DFT results

Formula	Space group	System	Theory	Result	lab value
orthorhombic InVO4	-	-	DFT-PBEsol	lowest zone-centre optic mode frequency (negative when imaginary) 101.9 1/cm; linear CTE α_avg (300 K) 4.813 ppm/K; overall Grueneisen parameter (T = 300 K) 0.479; heat capacity at room temperature under constant pressure 111.42 J/(mol K); entropy (298.15 K) 118.02 J/(mol K)	-
WO3	P-421c	-	a learned potential, harmonic, at constant volume, on a structure that the potential relaxed and DFT didn't	harmonic phonon heat capacity at 298 K calculated with a machine-learned potential 71.6 J/(mol K)	WO3 (P21/c): heat capacity 73.8 J/(mol K) (298 K)
hexagonal ZrPd2Zn3	P6/mmm	-	DFT-r2SCAN	energy above hull (E_hull) 17 meV per atom; atomization energy per atom 3.58 eV atom⁻¹; D(EF) 0.60 per eV per atom; bare electronic specific heat coefficient γ 8.52 mJ/(mol K²); mass density 8.73 g/cc	-
hexagonal FeB2	P63/mmc	-	PBEsol+DMFT	coefficient of the T-linear term in the electronic heat capacity 3.015 mJ/(mol K²)	-
tetragonal Co5ZnGa4	P4/mmm	-	DFT-r2SCAN	energy above hull (E_hull) 19 meV per atom; atomization energy per atom 3.79 eV atom⁻¹; D(EF) 0.28 per eV per atom; bare electronic specific heat coefficient γ 6.7 mJ/(mol K²); mass density 9.07 g/cc	-
tetragonal Sr2Ag	I4/mcm	-	DFT-r2SCAN	energy above hull (E_hull) 31 meV per atom; atomization energy per atom 2.32 eV atom⁻¹; D(EF) 0.81 per eV per atom; bare electronic specific heat coefficient γ 5.76 mJ/(mol K²); mass density 4.10 g/cc	-
hexagonal Mg2Ni12P7	P-6	-	DFT-r2SCAN	energy above hull (E_hull) 0.0 meV per atom; atomization energy per atom 4.53 eV atom⁻¹; D(EF) 0.64 per eV per atom; bare electronic specific heat coefficient γ 31.7 mJ/(mol K²); mass density 6.52 g/cc	-
monoclinic V5Se2S2	C2/m	-	PBEsol+DMFT	coefficient of the T-linear term in the electronic heat capacity 21.753 mJ/(mol K²)	-
orthorhombic TaWSiP	Imm2	-	a learned potential, harmonic, at constant volume, without any electrons' part, on a structure that the potential relaxed and DFT didn't	harmonic phonon heat capacity at 298 K calculated with a machine-learned potential 85.6 J/(mol K)	-
monoclinic CrFe2Pt8	C2/m	-	DFT-r2SCAN	energy above hull (E_hull) 47 meV per atom; atomization energy per atom 5.58 eV atom⁻¹; D(EF) 0.70 per eV per atom; bare electronic specific heat coefficient γ 18.3 mJ/(mol K²); mass density 17.68 g/cc; ΔHf (incl. SOC) -0.265 eV atom⁻¹	-
monoclinic Li4Cu3O6	Cm	-	DFT-r2SCAN	energy above hull (E_hull) 17 meV per atom; atomization energy per atom 4.07 eV atom⁻¹; D(EF) 0.16 per eV per atom; bare electronic specific heat coefficient γ 5.1 mJ/(mol K²); mass density 3.96 g/cc	-
trigonal MgPuS2	P-3m1	-	DFT-r2SCAN	energy above hull (E_hull) 37 meV per atom; atomization energy per atom 4.61 eV atom⁻¹; D(EF) 0.10 per eV per atom; bare electronic specific heat coefficient γ 0.96 mJ/(mol K²); mass density 6.90 g/cc; ΔHf (incl. SOC) -1.873 eV atom⁻¹	-
cubic VTc2Ge	Fm-3m	-	r2SCAN+rVV10, harmonic, at constant volume	r2SCAN harmonic phonon heat capacity at 298 K 92.0 J/(mol K)	-
monoclinic Cs2UO2Se2	C2/m	-	r2SCAN+rVV10	isochoric molar heat capacity at 50 K 77.7 J/(mol K); isochoric molar heat capacity at 100 K 120.4 J/(mol K); isochoric molar heat capacity at 200 K 147.7 J/(mol K); isochoric molar heat capacity at 298 K 158.2 J/(mol K); isochoric molar heat capacity at 600 K 168.7 J/(mol K); isochoric molar heat capacity at 1000 K 172.2 J/(mol K)	-
CoNi3Al3	Imm2	(100) surface, 4.0 Å film	PBEsol+DMFT	coefficient of the T-linear term in the electronic heat capacity 52.297 mJ/(mol K²)	-
hexagonal Mg5InSn3	P63/mcm	-	DFT-r2SCAN	energy above hull (E_hull) 132 meV per atom; atomization energy per atom 2.39 eV atom⁻¹; D(EF) 0.36 per eV per atom; bare electronic specific heat coefficient γ 7.65 mJ/(mol K²); mass density 4.70 g/cc; ΔHf (incl. SOC) -0.086 eV atom⁻¹	-